Computed values

r2SCAN0 predicts that BaB6 (Pm-3m, cubic) has an elastic constant C33 of 414 GPa, an elastic constant C44 of 120 GPa and an elastic constant C66 of 120 GPa.
Experiment gives unstrained LiNbO3 (R3c) a Poisson's ratio of 0.25 and a longitudinal speed of sound of 6.57 km/s (acoustic velocity for backward Brillouin scattering). Experiment gives unstrained LiNbO3 (hexagonal, R3c) a Debye temperature of 560 K (single crystal). Experiment gives unstrained LiNbO3 (trigonal, R3c) a transverse speed of sound of 3.777 km/s (single crystal, 293 K, Hill average of single-crystal constants, adiabatic, resonance). GGA-PBEsol predicts that LiNbO3 (R-3c) (on the lattice of LiUO3) has an elastic constant C33 of 197.7 GPa, an elastic constant C44 of 95.06 GPa, a Hill-averaged Poisson ratio of 0.036, a longitudinal wave speed cL in a polycrystal of 6.259 km s⁻¹, a transverse sound velocity vt of the polycrystalline aggregate of 4.342 km s⁻¹ and an elastic Debye temperature θD of 602.6 K.